Calculated properties

Compound; Space group; Functional; Remark; Result
orthorhombic Pd3V2; Immm; DFT (r2SCAN); -; "max. atomic moment 1.77 μB; magnetisation μ0M 0.00 T; absolute spin polarisation at the Fermi level 0.00 %; energy of the lowest non-ferromagnetic order relative to the ferromagnetic state -141 meV per magnetic atom"
tetragonal FeSe; I-4m2; r2SCANh; the magnetic order is undecided; "max. atomic moment 3.41 μB; magnetisation μ0M 0.00 T; energy of the lowest non-ferromagnetic order relative to the ferromagnetic state -143 meV per magnetic atom"